1. GeLa2Ni (Amm2, #38): DFT (r2SCAN) volume of the conventional unit cell (Z = 2) 203.0 Å³
2. melilite-type Ba2CdGe2O7: r2SCAN+rVV10 volume of the conventional unit cell 409.4 Å³, number of formula units Z 2, volume per atom 17.06 Å³
3. GeO4Si (Pmn21, #31): MACE-MPA-0+D3(BJ) (machine-learned potential) cell volume V 104.8 Å³, number of formula units Z 2
4. CoRuSi2 (P21, #4): PET-OMat-S (machine-learned potential) unit cell volume 97.02 Å³, number of atoms in the cell 8
5. CsRbGeBr3Cl (I4mm): DFT (r2SCAN) volume of the conventional unit cell 520.4 Å³, number of formula units Z 2
6. Hf2S3SeSn2Te4 (Pm, #6): PBE+D3(BJ) cell volume (12 atoms) 330.0 Å³
7. Pd3SiSr3 (C2/m, #12): DFT (r2SCAN) cell volume (Z = 4) 722.1 Å³, volume per atom 25.79 Å³
8. C4Si3Ti (P3m1, #156): hybrid DFT (HSE06) cell volume 87.44 Å³, number of atoms in the cell 8